Within HSE06+SOC, negative charge carriers (e⁻) in LaAs2P3 in P21/m, no. 11 is found to have a Seebeck coefficient at room temperature and a carrier concentration of 1e+18 cm⁻³ of -60 μV K⁻¹, a Seebeck coefficient at room temperature and a carrier concentration of 1e+19 cm⁻³ of -225 μV K⁻¹, a Seebeck coefficient at room temperature and a carrier concentration of 1e+20 cm⁻³ of -90 μV K⁻¹ and a Seebeck coefficient at room temperature and a carrier concentration of 1e+21 cm⁻³ of -26 μV K⁻¹.
Positive charge carriers (holes) in ordered Hf0.5Zr0.5O2 in P4/nbm, no. 125 was studied in HSE06+SOC, where its Seebeck coefficient at 600 K and a carrier concentration of 1e+18 cm⁻³ equals 885 μV K⁻¹, its Seebeck coefficient at 600 K and a carrier concentration of 1e+19 cm⁻³ equals 687 μV K⁻¹, its Seebeck coefficient at 600 K and a carrier concentration of 1e+20 cm⁻³ equals 489 μV K⁻¹ and its Seebeck coefficient at 600 K and a carrier concentration of 1e+21 cm⁻³ equals 292 μV K⁻¹.
InZn4Pt3Ca2 in P-4m2, no. 115 was studied in r2SCAN meta-GGA, where its volume equals 19 Å^3/atom.
TaUBaO6 in P-31c, no. 163 was studied in r²SCAN+U, where its volume equals 17 Å^3/atom.
Within HSE06+SOC, positive charge carriers (holes) in AgRb2AsS4 in P-1, no. 2 is found to have a Seebeck coefficient at 600 K and a carrier concentration of 1e+18 cm⁻³ of 743 μV K⁻¹, a Seebeck coefficient at 600 K and a carrier concentration of 1e+19 cm⁻³ of 545 μV K⁻¹, a Seebeck coefficient at 600 K and a carrier concentration of 1e+20 cm⁻³ of 348 μV K⁻¹ and a Seebeck coefficient at 600 K and a carrier concentration of 1e+21 cm⁻³ of 162 μV K⁻¹.
MoAl2O6 in P42/mnm, no. 136 was studied in GLLB-SC, where its theoretical Eg (GLLB-SC) equals 2.51 eV.
Sn2Pd3Ba in P6/mmm, no. 191 was studied in r2SCAN meta-GGA, where its L* value equals 78, its CIELAB red-green coordinate a* equals -3, its colour coordinate b* equals 7 and its chroma C* equals 8.
Within HSE06 hybrid DFT, an Al_Zn center (4-fold site) in In2Zn3Ba2 in C2/m, no. 12 (1 out of 12) is found to have a DOS near EF (about ±0.4 eV) of 0.572 states/eV per atom.
Within r2SCAN meta-GGA, WSi2P4 in P63/mmc is found to have a volume of 19 Å^3/atom.
Within r2SCAN meta-GGA, Zr4InS8 in R-3m, no. 166 is found to have a formation enthalpy of -1.7 eV/atom.
Within HSE06+SOC, holes in Zn2GeTe4 in I-42m is found to have a Seebeck coefficient at 900 K and a carrier concentration of 1e+18 cm⁻³ of 538 μV K⁻¹, a Seebeck coefficient at 900 K and a carrier concentration of 1e+19 cm⁻³ of 431 μV K⁻¹, a Seebeck coefficient at 900 K and a carrier concentration of 1e+20 cm⁻³ of 241 μV K⁻¹ and a Seebeck coefficient at 900 K and a carrier concentration of 1e+21 cm⁻³ of 91 μV K⁻¹.
Cs2RbScF6 in Fm-3m was studied in rSCAN (remark: doubtful: it includes the strain energy of another functional's geometry), where its formation enthalpy equals -3.6 eV/atom.